DFT results

According to r²SCAN+U, CoSc2ZrO6 (space group Ibca, No. 73) has a unit cell volume (80 atoms) of 954.4 Å³.